First-principles data

We ran GW (G0W0 from PBEsol) on KZnSb (space group P-6m2, #187) and found that its calculated lowest direct bandgap is 1.279 eV.
We ran r2SCAN on NaIn4Pb3 (space group P-6m2, #187) and found that its mass density is 8.13 g/cm^3, its ΔE vs. competing phases is 61 meV atom⁻¹, its cohesive energy per atom is 2.43 eV atom⁻¹ and its density of states at the Fermi energy is 0.50 per eV per atom.
When CaBe(BH4)4 (space group P-4, #81) is calculated with r2SCAN+rVV10, the V/N is 8.1 Å³ per atom.
When SnWO5 (space group Pmn21, #31) (at 6 GPa) is calculated with PBE0@PBE, the calculated lowest direct bandgap is 3.585 eV.
When ordered Zr0.5Ti0.5F3 (space group Fm-3m, #225) is calculated with r2SCAN+rVV10, the enthalpy of formation is -3.71 eV atom⁻¹.
When orthorhombic antiperovskite Ca3SiO (space group Pnma, #62) is calculated with HSE06, the magnetic moment per atom is 0.00 μB/atom.
When PtGa (space group P213) (on the lattice of PtAl) is calculated with PBEsol, the density of states within about 0.2 eV of the Fermi energy is 0.201 states/eV per atom.
When 2H-plumbous iodide (space group P-3m1, #164) is calculated with optB86b-vdW, the mass density is 6.05 g/cm^3 and the ΔE vs. competing phases is -630 meV atom⁻¹. Experimentally, it has a density of 6.2 g/cm³ (300 K).
When NiPt2 (space group Fm-3m, #225) is calculated with PBE, the min. optical phonon freq. at Γ (imag. as negative) is 135.6 cm⁻¹.
We ran PBE on a nitrogen-on-oxygen substitution in SrCu2O2 (space group I41/amd, #141) (25% N doping) (remark: doubtful: the moment doesn't fit the electron count, so bands are partly filled on this k-mesh) and found that its M_tot per cell is 0.875 Bohr magnetons and its largest single-site spin moment (m_max) is 0.211 Bohr magnetons.
We ran r2SCAN on CrTi2VO8 (space group Cmmm, #65) and found that its mass density is 4.48 g/cm^3, its ΔE vs. competing phases is 47 meV atom⁻¹ and its cohesive energy per atom is 6.22 eV atom⁻¹.
We ran r2SCAN on B2 LiMg and found that its magnetic moment per atom is 0.00 μB/atom.